Calculated properties

r2SCAN+rVV10 predicts that La₆GeP₂S₃ [C2/m] has a stiffness coefficient c44 of 75.4 GPa, a stiffness coefficient c55 of 37.0 GPa, a stiffness coefficient c66 of 34.0 GPa, a stiffness coefficient c15 of 20.7 GPa, a stiffness coefficient c25 of -9.6 GPa and a stiffness coefficient c35 of -6.8 GPa. r2SCAN+rVV10 gives Si₂₇Al₇B₇O₂₇.₂N₃₁.₉ glass (remark: a learned potential made the glass) a harmonic lattice specific heat C_V at 500 K of 1.00 J g⁻¹ K⁻¹ and a harmonic lattice specific heat C_V at 600 K of 1.08 J g⁻¹ K⁻¹. r2SCAN gives Mn₂AuC (manganese gold carbide) [R3̄m] a maximum sphere-projected spin moment of 2.74 μB. r2SCAN predicts that Ba₃Mg₄Ag₄ intermetallic [Immm] has an unscreened plasma frequency of 3.03 eV, a root-mean-square Fermi velocity of 4.30 ×10⁵ m/s, an electrical resistivity times electron MFP of 24.8 ×10⁻¹⁶ Ω m², a lowest Drude plasma frequency of 2.34 eV, a Drude plasma energy (maximum over directions) of 3.49 eV and a resistivity scaling figure of merit ρλ for the best axis of 19.5 ×10⁻¹⁶ Ω m².